Crystal	Space group	Functional	Result
orthorhombic BiIn₃Pd₂	#42	HSE06	unit cell volume 510.5 Å³; number of atoms in the cell 24
trigonal GaIn₃Te₄	#157	r2SCAN+rVV10	unit cell volume 826.1 Å³; number of formula units Z 3; volume per atom 34.42 Å³